| compound | space group | method | remark | result |
|---|---|---|---|---|
| TlCu3Al4O12 | Im-3 | r²SCAN | - | total spin moment 0.00 μB/formula unit |
| Ti3NbSb | P-1 | r²SCAN | - | magnetic moment 0.00 μB per formula unit |
| Nd2(C4H4O4)2(C2O4)·2H2O | P-1 | r2SCAN+rVV10 | 4f moments left out | total magnetic moment 0.00 μB per formula unit |
| Pb3Te2Se | P-3m1 | r2SCAN+rVV10 | - | magnetic moment 0.00 μB/formula unit |